First-principles data

r2SCAN run on HfTa₃Ni₂ (#42) finished: unit cell volume (Z = 4) = 381.6 Å³
LDA run on ordered Hg₀.₇₅Zn₀.₂₅S (#38) finished: unit cell volume = 368.2 Å³, number of atoms in the cell = 16
GFN1-xTB (tight binding) run on In₂Ga₃ScN₆ (#6) finished: unit cell volume (Z = 1) = 158.2 Å³
r2SCAN run on SrZn₂O₃ (#36) finished: unit cell volume (Z = 4) = 339.6 Å³
r2SCAN run on Zn₂PbSeS₃ (#8) finished: unit cell volume (14 atoms) = 335.0 Å³
r2SCAN run on MgZn₄S₃Te₂ (#119) finished: unit cell volume = 473.9 Å³, number of atoms in the cell = 20
PBE run on Nb₄W₂Co₇ (#166) finished: unit cell volume (hexagonal axes) = 524.2 Å³, number of formula units Z = 3
r²SCAN+D4 run on L-SbOF finished: unit cell volume = 219.8 Å³, number of atoms in the cell = 12
HSE06 run on BeZn₂Te₃ (#44) finished: unit cell volume = 319.4 Å³, number of atoms in the cell = 12
r2SCAN run on GaCl₃ (#167) finished: unit cell volume (hexagonal axes) = 510.2 Å³, number of atoms in the cell = 24
PBE+SOC run on ZrSiC2 (P63mc) finished: unit cell volume (Z = 2) = 107.9 Å³
r2SCAN run on Rh₅Be₄Ge (#65) finished: unit cell volume (Z = 2) = 225.4 Å³
r²SCAN+D3(BJ) run on OsOCl₂ (#71) finished: unit cell volume (8 atoms) = 147.3 Å³, volume per atom = 18.41 Å³
SCAN run on AgNiP (P4/nmm) finished: unit cell volume = 84.52 Å³, number of atoms in the cell = 6, volume per atom = 14.09 Å³
PET-OMAD-S (machine-learned potential) run on RbC (#62) finished: unit cell volume (Z = 8) = 420.2 Å³, volume per atom = 26.26 Å³
r²SCAN+rVV10 run on Sr₂SiSe₄ (#62) finished: unit cell volume = 877.5 Å³, number of formula units Z = 4, volume per atom = 31.34 Å³